Compound	Space group	Theory	Remark	Result
AgNaVF₆	F4̄3m	PBEsol	-	unit-cell volume (36 atoms) 585.1 Å³; volume per atom 16.25 Å³
Ba₂Sr₃Ta₄O₁₅	P3m1	HSE06	-	unit cell volume (Z = 1) 330.4 Å³
KIBr₂	P6₃/mmc	SevenNet-l3i5 (machine-learned potential)	-	unit cell volume 394.6 Å³; number of atoms in the cell 8
tetragonal silicon(IV) sulfide	-	SevenNet-0 (machine-learned potential)	-	cell volume (12 atoms) 278.6 Å³; volume per atom 23.21 Å³
Hf₂CuGe₂	C2/m	PET-MAD-S 1.6 (machine-learned potential)	-	cell volume 334.5 Å³; number of formula units Z 4
Ti2MnIr	P4/mmm	SevenNet-l3i5 (machine-learned potential)	-	cell volume V 57.85 Å³; number of atoms in the cell 4; volume per atom 14.46 Å³
NbRuNiCu	P1̄	HSE12s	-	unit cell volume (Z = 1) 52.21 Å³
Mn₅Sc₃Ti₄O₁₆	P2/m	r2SCAN	-	cell volume V 325.6 Å³; number of atoms in the cell 28
Hf3Cu4SiGe	P-6	PET-MAD-S 1.6 (machine-learned potential)	-	unit cell volume 136.1 Å³; number of atoms in the cell 9
scheelite-type calcium selenate	-	PBE	-	cell volume 311.5 Å³; number of atoms in the cell 24
CoAuCu₂In₈	I4/mmm	MS-PBEl	-	unit cell volume (24 atoms) 506.2 Å³
In₃AlN₂P₂	P3m1	PBEsol	-	unit cell volume 149.8 Å³; number of formula units Z 1
Pd₅AuSn₃	P6₃/mcm	r2SCAN	-	unit cell volume (18 atoms) 308.9 Å³
TaSi5Mo2Ru4	I4/mmm	HISS	-	volume of the conventional unit cell 314.4 Å³; number of atoms in the cell 24
Y₃PS₃	I4₁32	r2SCAN	-	conventional cell volume 1411 Å³; number of atoms in the cell 56
MgGaSe₂Br	I4̄2d	r2SCAN+rVV10	-	cell volume V 1058 Å³; number of atoms in the cell 40
InAl₃As₂Sb₂	R3m	PBEsol	-	volume of the unit cell (hexagonal axes) 653.6 Å³; number of formula units Z 3
Sr₂CaO₃	Fddd	r2SCAN	-	unit cell volume 1539 Å³; number of formula units Z 16; volume per atom 16.03 Å³
HfZrAg2	Cmm2	HSE06	-	unit cell volume 158.7 Å³; number of formula units Z 2
bct elemental tin	I4/mmm	PBEsol	-	cell volume (2 atoms) 52.56 Å³
Mo₃Pt₃Co₂	Pmm2	EAM (force field)	-	unit cell volume (Z = 1) 116.0 Å³
chromous orthosilicate	Fddd	revPBE+D3	D3 may have made this false	volume of the unit cell (56 atoms) 597.0 Å³; volume per atom 10.66 Å³
rutile SnO2	P42/mnm	PBEsol	-	volume of the conventional unit cell 73.13 Å³; number of atoms in the cell 6
ScSbSe₂	P2₁/m	r2SCAN+rVV10	-	unit cell volume (Z = 4) 439.8 Å³
MoSe₂S₂	R3̄	r2SCAN	-	unit cell volume (hexagonal axes) 1095 Å³; number of formula units Z 9
Sr2FeO3	Immm	PET-OMat-S (machine-learned potential)	-	unit-cell volume 185.2 Å³; number of formula units Z 2; volume per atom 15.43 Å³
CuNiGe₃O₈	Cm	revPBE0	-	cell volume 271.0 Å³; number of formula units Z 2
Ir₄N	Pm3̄m	r2SCAN	-	volume of the conventional unit cell 65.98 Å³; number of formula units Z 1
Si₂S₅	P1̄	r2SCAN+rVV10	-	unit cell volume 1044 Å³; number of atoms in the cell 42; volume per atom 24.86 Å³
SnGe	P3m1	r2SCAN	-	unit-cell volume 348.2 Å³; number of formula units Z 6; volume per atom 29.02 Å³
BAlAsBi	R3m	PET-MAD-S 1.6 (machine-learned potential)	-	conventional cell volume (hexagonal axes, Z = 3) 263.6 Å³; volume per atom 21.97 Å³
Ca₃S₂Se	Immm	PBEsol	-	unit-cell volume (12 atoms) 280.6 Å³; volume per atom 23.38 Å³